Within GAM, a neutral missing barium atom in LiBaBi (space group P4/nmm, no. 129) (calculated in a cell of 24 atoms) is found to have a computed largest gap near EF of 0.214 eV and a computed ε(lowest unoccupied) − ε(highest occupied) of 0.000 eV. Within r2SCAN+rVV10 shifted to the HSE06 gap, C18H20N4 (space group P-1) is found to have a direct absorption edge (α = 1 μm⁻¹) of 4.56 eV, a computed onset–gap separation (E_onset − E_gap) of 0.39 eV, a direct absorption edge (α = 10 μm⁻¹) of 4.65 eV, an optical absorption coefficient for vertical transitions at a wavelength of 589 nm of 0.00 per μm and a η_max of an ideal 0.5 μm thick solar cell (direct transitions only) of 0.0 %. Ti4Ta2Si3C3 (space group C2/c, no. 15) was studied in r²SCAN, where its 400–700 nm absorption cross section per volume of a sphere in water in the small-particle limit equals 14 μm²/μm³ and its 700–1350 nm absorption cross section per volume of a sphere in water in the small-particle limit equals 6.0 μm²/μm³. FeNiZn2 (space group P4/mmm, no. 123) was studied in r2SCAN + SOC, where its Ni orbital moment for magnetization along the c axis equals -0.003 μB and its nickel orbital moment m_orb for S ∥ a equals 0.005 μB.